Computed values

PtPd3La2Si4 [P-4m2] / r2SCAN / unscreened Drude plasma energy: 4.43 eV / lowest of the three principal unscreened plasma energies: 2.81 eV / lowest volume plasmon energy Ep: 15.30 eV / localised surface plasmon Q factor (−ε1/ε2) for 633 nm light: 0.21 / solar absorptance of an opaque sample: 43 % / visible light transmission (VLT) through a 10 nm film: 36 %
BeCd3S2Te2 [Fmm2] / PBEsol (remark: doubtful) / average ε∞: 7.737 / polarization-averaged long-wavelength refractive index: 2.782
Rh5IrWTa [Amm2] / PBEsol / volume per atom: 14.1 Å3/atom
bixbyite Dy2O3, interstitial H, in the growth that favours it most / r2SCAN with HSE06 band edges / defect formation energy ΔHD,q (q = +1, EF = EV): -1.92 eV / defect formation energy ΔHD,q (q = -1, EF = EV): 4.72 eV
Ta2Bi4O11 [P-1], Pb on the Bi site, site 2i at 0.07 0.05 0.32, in the growth that favours it most / r2SCAN with HSE06 band edges / defect formation energy ΔHD,q (q = -1, EF = EV): 1.90 eV
melt-quenched amorphous Si–C–H (52 at.% Si, 23 at.% C and 25 at.% H, 2.187 g/cm3) / r2SCAN+rVV10 (remark: a learned potential made the glass) / optical dielectric constant: 9.87 / zero-frequency dielectric constant: 12.9
Ru2Cu2Co [Immm] / HSE06 (remark: doubtful: it relaxed to a cell whose proportions differ from the given one's by over 8%) / average DOS within approximately ±0.2 eV of the Fermi level: 0.320 states/eV per atom / spin polarisation of the electronic states near the Fermi level: -25.58 % / largest local spin magnetic moment μ_spin: 2.291 μB
Co5Si [P4/mmm] / r2SCAN / bare plasma frequency ωpl: 5.52 eV / root mean square (RMS) electron velocity on the Fermi surface: 4.59 ×10⁵ m/s / ρλ: 8.75 ×10⁻¹⁶ Ω m² / minimum plasma frequency: 5.14 eV / largest principal value of ωp: 5.71 eV / product of bulk resistivity and mean free path (ρ0λ) along the optimal axis: 7.07 ×10⁻¹⁶ Ω m²